Computed values

## C40 Si2Ta
SCAN+rVV10 results
volume of the unit cell: 128.1 Å³
number of atoms in the cell: 9
volume per atom: 14.23 Å³

## Mg2Zn4Se5Te (space group P3m1)
r2SCAN+SOC results
volume of the unit cell (12 atoms): 299.3 Å³
volume per atom: 24.94 Å³

## Sb2Se11W4 (space group P1, No. 1)
optB86b-vdW results
volume of the unit cell (Z = 1): 425.5 Å³

## AsNSc2 (space group P4/mmm, No. 123)
GGA-PBEsol results
volume of the unit cell: 63.12 Å³
number of atoms in the cell: 4

## Cs2AgScCl6 (space group Fm-3m)
HSE06+D3 results
volume of the unit cell (Z = 4): 1114 Å³

## BaPb3 (space group R-3m, No. 166)
r²SCAN results
volume of the unit cell (hexagonal axes): 1233 Å³
number of atoms in the cell: 36

## AlGaIn2Ni12 (space group I4/mmm, No. 139)
SevenNet-l3i5 (machine-learned potential) results
volume of the unit cell (32 atoms): 389.7 Å³
volume per atom: 12.18 Å³

## Cu4Si4Y3 (space group Immm, No. 71)
SevenNet-0 (machine-learned potential) results
volume of the unit cell (22 atoms): 372.2 Å³
volume per atom: 16.92 Å³

## ErPdGa (space group Pnma)
GGA-PBEsol results
volume of the unit cell: 227.5 Å³
number of atoms in the cell: 12

## Ba5In4S7Te4 (space group Imm2, No. 44)
GGA-PBE results
volume of the unit cell (Z = 2): 1312 Å³

## Ge3Si4Sn (space group Amm2, No. 38)
PET-MAD-S 1.6 (machine-learned potential) results
volume of the unit cell (16 atoms): 365.3 Å³

## IrPt2Sb3Sc2Zr (space group Imm2, No. 44)
HSE results
volume of the unit cell (18 atoms): 379.4 Å³
volume per atom: 21.08 Å³